DFT results

compound & space group & functional & result \\
\hline
copper(I) selenide & P42$_{1}$2 & r2SCAN meta-GGA & interband ε2 (3 eV) 8.7; interband ε2 (5 eV) 5.9 \\
Si$_{2}$Se & Cmcm & r2SCAN+rVV10 & interband ε2 (0.5 eV) 0.01; interband ε2 (0.75 eV) 0.07; interband ε2 (1 eV) 0.17; interband ε2 (1.25 eV) 0.35; interband ε2 (1.5 eV) 0.90; interband ε2 (2 eV) 1.8 \\
Cu$_{8}$Ge$_{2}$Si & Immm & r2SCAN meta-GGA & interband ε2 (3 eV) 15; interband ε2 (5 eV) 7.3 \\
Ta$_{3}$Nb$_{2}$Au & P4/mmm & r2SCAN meta-GGA & interband ε2 (0.5 eV) 123; interband ε2 (0.75 eV) 76; interband ε2 (1 eV) 47; interband ε2 (1.25 eV) 34; interband ε2 (1.5 eV) 26; interband ε2 (2 eV) 16 \\
La3Pt2P4 & C2/m & r2SCAN meta-GGA & interband ε2 (0.5 eV) 49; interband ε2 (0.75 eV) 26; interband ε2 (1 eV) 23; interband ε2 (1.25 eV) 20; interband ε2 (1.5 eV) 20; interband ε2 (2 eV) 13 \\
Zr$_{3}$Ni$_{6}$Ga$_{2}$ & Im-3m & r2SCAN meta-GGA & interband ε2 (0.5 eV) 100; interband ε2 (0.75 eV) 61; interband ε2 (1 eV) 41; interband ε2 (1.25 eV) 25; interband ε2 (1.5 eV) 30; interband ε2 (2 eV) 29 \\
As$_{8}$Se$_{3}$ & R-3m & r2SCAN+rVV10 & interband ε2 (3 eV) 28; interband ε2 (5 eV) 7.3 \\
vanadium & Fddd & r2SCAN meta-GGA & interband ε2 (3 eV) 23; interband ε2 (5 eV) 9.0 \\